Computed values

| formula | space group | theory | unit-cell volume [Å³] | number of formula units Z |
|---|---|---|---|---|
| AlPtRuTi | I-4m2 | PET-OMat-S (machine-learned potential) | 116.9 | 2 |